Calculated properties

Cs3NiO2(O2)2 in P-1 | r2SCAN+U | E_f: -1.07 eV atom⁻¹
CdSr₃O₄ in No. 166 | r2SCAN+rVV10 | E_f: -2.60 eV atom⁻¹